DFT results

trigonal Mo(PO4)2 [P-3m1, no. 164] / HSE06 / calculated monolayer bandgap E_g 2.04 eV